Simulation summary

Compound & Space group & Method & Remark & Result \\
\hline
NbWRuNi5 & Pmm2 & DFT (PBEsol) & - & unit cell volume (8 atoms) 97.41 Å³ \\
monoclinic AuBiTe & C2/c, #15 & DFT (PBEsol) & doubtful: it relaxed to a cell whose proportions differ from the given one's by over 8% & unit cell volume 650.5 Å³; number of atoms in the cell 24 \\
orthorhombic GeIr$_{3}$Ni$_{2}$Si$_{4}$ & Amm2, #38 & SevenNet-0 (machine-learned potential) & - & unit cell volume (Z = 2) 282.1 Å³ \\
tetragonal Fe$_{2}$PdRu & P4/mmm, #123 & PET-OMat-S (machine-learned potential) & - & unit cell volume 54.75 Å³; number of formula units Z 1 \\
hexagonal HfTe$_{2}$ & P6$_{3}$/mmc, #194 & r²SCAN+rVV10 & - & unit cell volume 187.1 Å³; number of formula units Z 2; volume per atom 31.18 Å³ \\
orthorhombic HfN$_{3}$Zr$_{2}$ & Immm, #71 & DFT (r2SCAN) & - & unit cell volume 142.9 Å³; number of atoms in the cell 12; volume per atom 11.91 Å³ \\
t-Te & - & r²SCAN0 & - & unit cell volume 115.6 Å³; number of atoms in the cell 3; volume per atom 38.55 Å³ \\
rhombohedral AlNi$_{2}$Te$_{2}$ & R$\bar{3}$m, #166 & r²SCAN+rVV10 & - & unit cell volume (hexagonal axes) 291.9 Å³; number of atoms in the cell 15 \\
alpha-CdP$_{2}$ & - & r²SCAN+rVV10 & - & unit cell volume 277.1 Å³; number of formula units Z 4 \\
tetragonal BiI$_{2}$O$_{2}$Y & P4mm, #99 & DFT (LDA) & - & unit cell volume 138.2 Å³; number of atoms in the cell 6 \\
orthorhombic ordered Ni$_{5}$AlSe$_{0.5}$S$_{1.5}$ & Amm2, #38 & r²SCAN+rVV10 & - & unit cell volume (32 atoms) 435.4 Å³ \\
monoclinic Bi$_{2}$I$_{2}$STe & Pm, #6 & HSE06+D3 & - & unit cell volume (Z = 1) 225.2 Å³; volume per atom 37.53 Å³ \\
hexagonal B$_{4}$CaZr & P6/mmm, #191 & DFT (r2SCAN) & - & unit cell volume (Z = 1) 67.31 Å³ \\
cubic Eu$_{3}$S$_{4}$ & I$\bar{4}$3d, #220 & DFT (r2SCAN) & - & unit cell volume (28 atoms) 630.8 Å³ \\
orthorhombic AsCuKNa & Pmmn, #59 & DFT (r2SCAN) & - & unit cell volume 389.8 Å³; number of atoms in the cell 16 \\
tetragonal Ag$_{6}$SbTa & P4/mmm, #123 & DFT (r2SCAN) & - & unit cell volume (Z = 1) 146.9 Å³ \\
orthorhombic ScY$_{5}$Zn$_{6}$ & Cmmm, #65 & DFT (r2SCAN) & - & unit cell volume (24 atoms) 526.3 Å³; volume per atom 21.93 Å³ \\
cubic MgPdTb$_{2}$ & Fm$\bar{3}$m, #225 & DFT (r2SCAN) & - & unit cell volume 382.2 Å³; number of formula units Z 4; volume per atom 23.89 Å³ \\
cubic BaInO$_{3}$ & Pm$\bar{3}$m, #221 & r²SCAN-L & - & unit cell volume (Z = 1) 75.99 Å³ \\
trigonal C$_{2}$HfNTi$_{2}$ & P3m1, #156 & MACE-MPA-0 (machine-learned potential) & - & unit cell volume (6 atoms) 64.74 Å³; volume per atom 10.79 Å³ \\
AgCuIn & P3m1 & DFT (PBEsol) & - & unit cell volume 51.05 Å³; number of atoms in the cell 3 \\
rhombohedral AgCuSn & R3m, #160 & PET-MAD-S 1.6 (machine-learned potential) & - & unit cell volume (hexagonal axes, 9 atoms) 163.2 Å³ \\
rhombohedral C$_{3}$Sb$_{4}$ & R$\bar{3}$m, #166 & PET-OMAD-S (machine-learned potential) & - & unit cell volume (hexagonal axes, 21 atoms) 387.8 Å³; volume per atom 18.47 Å³ \\
hexagonal AgPd & P$\bar{6}$m2, #187 & MS2 & - & unit cell volume 31.22 Å³; number of atoms in the cell 2 \\